Ta substituting for Nb (site 2 of 2) in Ti5Nb3CN7 (Cm) (1 in 6) was studied in HSE06, where its substitution energy equals -0.02 eV.
In substituting for Al (next to 12 Al) in AuAl7 (Fm-3m) (1 in 56) was studied in r²SCAN+rVV10, where its substitution energy equals 0.96 eV.
Within r2SCAN, the N_B defect in manganese diboride (MnB2) (P6/mmm) (site fraction 1/16) is found to have a substitution energy of 2.08 eV.
The As_Ge defect (site 3 of 3) in Mn6ScGe6 (P6/mmm) (site fraction 1/18) was studied in r2SCAN, where its substitution energy equals -0.35 eV.
The Zr_Nb defect in Nb3Te4 (P63/m) (site fraction 1/12) was studied in PBEsol, where its substitution energy equals -0.99 eV.
The Mg_Ni defect in NiPdGe (P4/nmm) (site fraction 1/8) was studied in r2SCAN, where its substitution energy equals 1.49 eV.
Within PBEsol, the Mn_Ni defect in Ni2PdS4 (I41/amd) (site fraction 1/8) is found to have a substitution energy of -0.60 eV.
Within SevenNet-l3i5 (machine-learned potential), Pb substituting for Si in RbAu3Si (R3) (1 in 7) is found to have a substitution energy of 0.26 eV.
The Co_Ni defect (5-fold site) in Ni3PtLa2As4 (C222) (site fraction 1/9) was studied in MACE-MPA-0 (machine-learned potential), where its substitution energy equals 0.18 eV.
Within r²SCAN+SOC, the Li_Ag defect in AgTi3 (P4/nmm) (site fraction 1/8) (remark: doubtful: it includes the strain energy of another functional's geometry) is found to have a substitution energy of 0.05 eV.
Zn substituting for Si (8-fold site) in CaNi4Si6 (I-42m) (1 in 18) was studied in PBEsol, where its substitution energy equals -0.15 eV.
The Co_Pt defect (site 1 of 3) in PdPtSi (Pm) (site fraction 1/12) was studied in HSE06, where its substitution energy equals 1.57 eV.
Within MACE-MPA-0 (machine-learned potential), the Zn_Al defect in AlWTa2 (P4/mmm) (site fraction 1/8) is found to have a substitution energy of 0.40 eV.
Within BEEF-vdW, the Sb_Bi defect in Bi2In2Ba2P (C2/m) (site fraction 1/8) (remark: doubtful: it includes the strain energy of another functional's geometry) is found to have a substitution energy of -0.07 eV.
Within PET-OMat-S (machine-learned potential), the Te_S defect (site 7 of 7) in Pb5Mg3S7Se (Cm) (site fraction 1/21) is found to have a substitution energy of 0.82 eV.
Within revTPSS, the In_Si defect (3-fold site) in Yb3Si5 (P31m) (site fraction 1/15) (remark: doubtful: it includes the strain energy of another functional's geometry) is found to have a substitution energy of 0.91 eV.